Calculated properties

ordered GaTe₀.₅Se₀.₂₅S₀.₂₅ in Pm, #6 by HSE06+D3 → unit cell volume 218.8 Å³, number of atoms in the cell 8
AgZnGaS₃ in I4̄2d, #122 by r2SCAN → unit-cell volume 999.8 Å³, number of formula units Z 8
InGaAlSb₃ in Imm2, #44 by LDA → unit cell volume 358.6 Å³, number of atoms in the cell 12
Re₃Ir in Pm3̄m, #221 by PBEsol → cell volume 57.56 Å³, number of atoms in the cell 4